Calculated properties

## NiGa2S4 (C2)
DFT (r2SCAN) results
specific heat at constant volume at 298 K: 0.476 J/g·K

## SnSi9C2 (P3m1)
DFT (LDA) results
density of states N(E) averaged over approximately EF ± 0.4 eV: 0.150 states/eV per atom

## tetragonal TaPd2Ni (P4/mmm, tetragonal), under biaxial strain of -1.2% in the (001) plane
EAM (force field) results
remark: doubtful: it relaxed to a cell whose proportions differ from the given one's by over 8%
lowest Γ-point phonon frequency excluding acoustic modes (imaginary reported as negative): 94.60 cm⁻¹

## monoclinic InAl2BAs4 (Cm, monoclinic)
DFT (r2SCAN) results
enthalpy of formation: -0.23 eV atom⁻¹

## orthorhombic BaSiO3 (001) covered by cubic BaO (100)
r2SCAN+rVV10 with HSE06 band edges results
VBO (BaO − BaSiO3): 1.64 eV
CBO (BaO − BaSiO3): -1.59 eV

## monoclinic YbH2P2O7 (C2/c, monoclinic)
DFT (r2SCAN) results
Yb 5d PDOS per atom integrated over occupied states: 0.7
barycentre of the filled part of the Yb 5d band referenced to the Fermi energy: -8.83 eV
Yb 4f PDOS per atom integrated over occupied states: 14
H 1s PDOS per atom integrated over occupied states: 0.1
barycentre of the filled part of the H 1s band referenced to the Fermi energy: -10.00 eV

## (111)-oriented orthorhombic HgAs2 surface (Pna21, orthorhombic)
DFT (r2SCAN) results
remark: may be polar
surface energy: 0.38 J/m²

## tetragonal SrCuGa3 (I4mm, tetragonal)
MACE-MPA-0 (machine-learned potential) results
C44: 36.86 GPa
polycrystalline Poisson's ratio ν (Hill average): 0.252
isotropic aggregate VP: 3.933 km/s
vt (polycrystal): 2.265 km/s
Debye temperature derived from elastic moduli: 274.1 K